- LaNiBi (F-43m), (110) surface plane, 7.0 Å thick layer: r2SCAN+rVV10 conduction band minimum below the vacuum level 3.5 eV
- C36H42Cr (C2): r2SCAN+rVV10 hole eff. mass (12° from ab-plane normal) 49 m_0
- BaRuGe2 (P2_1/m): DFT-r2SCAN average interband ε₂ between 800 and 2500 nm 31
- β-Ti3Au (Pm-3n): DFT-r2SCAN theoretical energy gap 0.0 eV; vs measured: band gap 0 eV (A15, a metal, no gap)
- ZnIn2S4, Cd substituting for In (4-fold site) in a sheet, 1 in 8: DFT-HSE06 (remark: doubtful: a missing or small moment may come from starting with too little spin, or none) theoretical widest DOS gap near the Fermi level EF 1.757 eV, cell spin magnetic moment 0.000 μB, largest on-site spin moment 0.000 μB
- Cu4Mo5O17 (P-1): DFT-r2SCAN single-crystal elastic constant C24 4.3 GPa, single-crystal elastic constant C25 1.6 GPa, single-crystal elastic constant C26 -4.1 GPa, single-crystal elastic constant C34 -6.0 GPa, single-crystal elastic constant C35 5.6 GPa, single-crystal elastic constant C36 -11.1 GPa
- AuOF (R-3), T = 600 K: DFT-r2SCAN lattice thermal conductivity 1.3 W m⁻¹ K⁻¹, lattice thermal conductivity without isotope scattering 1.3 W m⁻¹ K⁻¹, lattice contribution to the thermal conductivity with 100 nm grains 0.98 W m⁻¹ K⁻¹, phononic thermal diffusivity 0.58 mm²/s, volumetric heat capacity at constant volume 2.16 MJ/(m³ K), heat-capacity-weighted anharmonic linewidth (% of frequency) 5.0
- Sc5CoAl4 (P4/mmm): DFT-r2SCAN volume magnetization μ0M 0.040 T, spin polarization ratio at the Fermi level 18 %